First-principles data

At the r²SCAN+rVV10 with HSE06 band edges level, substitutional holmium on the silver site in Ag3NbS4 (space group P-43m, #215) (remark: 4f levels left out) shows a (1+/0) charge transition level above the VBM of 1.09 eV and a (1+/0) charge transition level below the CBM of 1.47 eV.

At the hybrid DFT (HSE06) level, substitutional cobalt on the yttrium site in non-crystalline Y2O3 (mean across sites) (remark: this method failed its lab check; a learned potential made the glass) shows a (1+/0) charge transition level above the VBM of 0.67 eV, a (1+/0) charge transition level below the CBM of 4.48 eV, a (0/1−) charge transition level above the VBM of 1.91 eV, a (0/1−) charge transition level below the CBM of 3.25 eV, a (1−/2−) charge transition level above the VBM of 4.16 eV and a (1−/2−) charge transition level below the CBM of 1.00 eV.

At the r²SCAN+rVV10 with HSE06 band edges level, interstitial zirconium in 1T-ZrSe2 (remark: further charges may be stable) shows a (1+/0) charge transition level above the VBM of 0.96 eV and a (1+/0) charge transition level below the CBM of 0.01 eV.

According to hybrid DFT (HSE06), substitutional promethium on the silver site in AgZn3GaS5 (space group P1, #1) (at (0, 0, 0), Wyckoff 1a) (remark: further charges may be stable; 4f levels left out) has a (2+/0) charge transition level above the VBM of 2.37 eV and a (2+/0) charge transition level below the CBM of 0.49 eV.

At the r²SCAN with HSE06 band edges level, substitutional nitrogen on the tellurium site in YCuTeS (space group P2_1/c, #14) shows a (0/1−) charge transition level above the VBM of 0.01 eV and a (0/1−) charge transition level below the CBM of 1.12 eV.

At the r²SCAN with HSE06 band edges level, interstitial gallium in hexagonal Ga2S3 shows a (3+/1+) charge transition level above the VBM of 1.59 eV, a (3+/1+) charge transition level below the CBM of 1.34 eV, a (1+/0) charge transition level above the VBM of 1.95 eV, a (1+/0) charge transition level below the CBM of 0.98 eV, a (0/1−) charge transition level above the VBM of 2.61 eV and a (0/1−) charge transition level below the CBM of 0.31 eV.

According to DD-RSH-CAM, an interstitial hydrogen atom in Cd4BeSe5 (space group I-4, #82) has a (1+/1−) charge transition level above the VBM of 2.02 eV and a (1+/1−) charge transition level below the CBM of 0.42 eV.

According to r²SCAN with HSE06 band edges, substitutional magnesium on the aluminum site in Cu2InAlS4 (space group I-42m, #121) has a (0/1−) charge transition level above the VBM of 0.15 eV and a (0/1−) charge transition level below the CBM of 1.61 eV.

At the hybrid DFT (HSE06) level, substitutional lithium on the calcium site in Ca5Sn2As6 (space group Pbam, #55) (4g (0.12, 0.24, 0)) shows a (0/1−) charge transition level above the VBM of 0.01 eV and a (0/1−) charge transition level below the CBM of 0.79 eV.

At the hybrid DFT (HSE06) level, electrons trapped by the film itself in non-crystalline La2O3 (mean across sites) (remark: this method failed its lab check; a learned potential made the glass) shows a (0/1−) charge transition level above the VBM of 4.09 eV, a (0/1−) charge transition level below the CBM of 0.66 eV, a (1−/2−) charge transition level above the VBM of 4.51 eV, a (1−/2−) charge transition level below the CBM of 0.25 eV, a (0/2−) charge transition level above the VBM of 4.30 eV and a (0/2−) charge transition level below the CBM of 0.46 eV.

According to hybrid DFT (HSE06), a phosphorus-site vacancy in CuAlP2Se6 (space group R3, #146) has a (2+/1+) charge transition level above the VBM of 0.06 eV, a (2+/1+) charge transition level below the CBM of 2.20 eV, a (1+/1−) charge transition level above the VBM of 1.50 eV, a (1+/1−) charge transition level below the CBM of 0.76 eV, a (1−/2−) charge transition level above the VBM of 1.68 eV and a (1−/2−) charge transition level below the CBM of 0.59 eV.

At the DD-RSH-CAM level, C on As's site in Be2SnSiAs4 (space group I-4) shows a (0/1−) charge transition level above the VBM of 0.03 eV and a (0/1−) charge transition level below the CBM of 1.31 eV.